DFT (PBEsol) gives Cr$_{3}$RuAs$_{4}$ [P2/m] a volume of the conventional unit cell (Z = 1) of 124.2 Å³ and a volume per atom of 15.52 Å³.